DFT results

At the PBEsol level, Ca₂Cs₂H₂Cl₃F [Fmmm, no. 69] shows a cell volume V (Z = 4) of 984.8 Å³ and a volume per atom of 24.62 Å³.
According to r²SCAN, Zr₃HgPbB₄Bi [P3m1, no. 156] has a unit-cell volume of 172.9 Å³, a number of formula units Z of 1 and a volume per atom of 17.29 Å³.
According to LDA, epsilon-FeSi-type NiSi has a unit-cell volume (8 atoms) of 86.58 Å³ and a volume per atom of 10.82 Å³.
According to PBE, CuScGe [P6̄2m, no. 189] has a unit-cell volume of 147.8 Å³ and a number of atoms in the cell of 9.
At the PBEsol level, Y₂GaN₃ [Amm2, no. 38] shows a unit-cell volume of 361.1 Å³ and a number of atoms in the cell of 24.
According to r2SCAN+D3(BJ), InGaAlP3 [P3m1] has a conventional cell volume of 131.5 Å³ and a number of atoms in the cell of 6.
At the r²SCAN level, alpha-AlCaF₅ [C2/c, no. 15] shows a unit cell volume of 366.2 Å³ and a number of atoms in the cell of 28.
At the SevenNet-0+D3(BJ) (machine-learned potential) level, MgCdZn2Te2S2 [Cm] shows a cell volume V of 412.5 Å³ and a number of atoms in the cell of 16.
At the PET-OMAD-S (machine-learned potential) level, ZnCN₂ [I4̄2d, no. 122] shows a unit cell volume of 415.4 Å³, a number of atoms in the cell of 32 and a volume per atom of 12.98 Å³.
According to r²SCAN, Bi₂O₇Se [P1, no. 1] has a unit cell volume (Z = 4) of 582.8 Å³.
According to vdW-DF3-opt2, alpha-MnAs has a volume of the unit cell of 60.88 Å³ and a number of formula units Z of 2.
According to MACE-MPA-0 (machine-learned potential), Al₂InCNO [R3̄m, no. 166] has a volume of the unit cell (hexagonal axes, Z = 6) of 433.4 Å³.
At the PBEsol level, CoFeTaSi [F4̄3m, no. 216] shows a cell volume of 195.5 Å³, a number of formula units Z of 4 and a volume per atom of 12.22 Å³.
At the PET-OMat-S (machine-learned potential) level, Cu₈La₄As₅P [C2, no. 5] shows a cell volume V of 696.5 Å³ and a number of formula units Z of 2.
According to rev-vdW-DF2, CoF2 [P42/mnm] has a volume of the unit cell of 70.14 Å³ and a number of atoms in the cell of 6.
According to r2SCAN+rVV10, Sn₂Te₃ [R3̄m, no. 166] has a unit-cell volume (hexagonal axes) of 476.2 Å³ and a number of atoms in the cell of 15.
At the PBE level, Co₂YB₂C [I4/mmm, no. 139] shows a volume of the conventional unit cell (12 atoms) of 128.9 Å³.
According to PET-OMAD-S (machine-learned potential), Ga₆Y [P4/nbm, no. 125] has a unit cell volume (14 atoms) of 258.5 Å³.
According to r2SCANh, MoMg₃N₄ [Pmn2₁, no. 31] has a unit cell volume (Z = 2) of 203.2 Å³.
At the PBEsol level, ZnIr₃W₂ [P4/mmm, no. 123] shows a unit cell volume of 86.04 Å³ and a number of formula units Z of 1.
According to PBE, wurtzite CuCl has a unit cell volume of 80.55 Å³, a number of formula units Z of 2 and a volume per atom of 20.14 Å³.
According to r²SCAN, Al₄Au₄U [I4/mmm, no. 139] has a volume of the conventional unit cell (18 atoms) of 333.9 Å³.
At the r²SCAN level, Cu₄IrLa [Cmmm, no. 65] shows a volume of the conventional unit cell (Z = 2) of 187.6 Å³.
According to r2SCAN+rVV10, W₂Mo₂S₅Te₃ [P3m1, no. 156] has a cell volume V of 246.4 Å³ and a number of formula units Z of 1.
According to PBE, PbIn [R3̄m, no. 166] has a unit cell volume (hexagonal axes, 6 atoms) of 179.9 Å³ and a volume per atom of 29.98 Å³.
At the MACE-MPA-0 (machine-learned potential) level, ZnCoO₂ [P3m1, no. 156] (remark: not the ground state) shows a unit cell volume of 49.49 Å³, a number of formula units Z of 1 and a volume per atom of 12.37 Å³.
At the r²SCAN level, Cd₅AuLi₆ [Immm, no. 71] shows a unit cell volume (Z = 2) of 412.6 Å³.
At the r²SCAN level, Bi₂MgO₄ [C2/m, no. 12] shows a unit cell volume (14 atoms) of 210.3 Å³ and a volume per atom of 15.02 Å³.
According to r²SCAN, Cr₂GeAsO₈ [Imm2, no. 44] has a unit cell volume (24 atoms) of 226.3 Å³.
According to r2SCAN+U, V₃AuO₆ [P2₁, no. 4] has a unit cell volume (Z = 2) of 250.2 Å³.
According to PBE, Sn₂Ag₃Cu₃ [P4mm, no. 99] has a conventional cell volume of 139.1 Å³ and a number of atoms in the cell of 8.
According to LDA, Pt [Im3̄m, no. 229] has a unit cell volume (2 atoms) of 29.73 Å³.